DFT results

corundum (Al₂O₃), N–Cu defect pair (N_O–Cuᵢ) / DFT-r2SCAN (remark: the host may rearrange around N_O–Cu_i(-2); the host may rearrange around Cu_i(-1)) / association energy (N_O[-] + Cuᵢ[-] ⇌ (N_O–Cuᵢ)[2-], positive means attraction): 0.25 eV
monoclinic HfO₂ [P2₁/c], Al–Lu defect pair (AlHf–LuHf) / DFT-HSE06 / association energy (Al_Hf[-] + Lu_Hf[-] ⇌ (Al_Hf–Lu_Hf)[2-], positive means attraction): 0.01 eV
monoclinic Ga₂O₃, vacancy–H defect pair (Vac_O–Hᵢ) / DFT-HSE06 (remark: the atom fills the vacancy) / association energy (Vac_O[0] + Hᵢ[+] ⇌ (Vac_O–Hᵢ)[+], positive means attraction): 0.47 eV
HfZrO₄ [Pc], O–O defect pair (Oᵢ–Oᵢ), atomically ordered alloy / PBE0 (remark: O_i–O_i(-4) may not be converged) / association energy (Oᵢ[2-] + Oᵢ[2-] ⇌ (Oᵢ–Oᵢ)[4-], positive means attraction): 0.63 eV
4H-SiC [P63mc], F on C's site next to Ge on Si's site / DFT-r2SCAN / association energy (F_C[3+] + Ge_Si[0] ⇌ (F_C–Ge_Si)[3+], positive means attraction): 0.18 eV / association energy (F_C[+] + Ge_Si[0] ⇌ (F_C–Ge_Si)[+], positive means attraction): 0.58 eV / association energy (F_C[0] + Ge_Si[0] ⇌ (F_C–Ge_Si)[0], positive means attraction): 0.57 eV / association energy (F_C[-] + Ge_Si[0] ⇌ (F_C–Ge_Si)[-], positive means attraction): 0.61 eV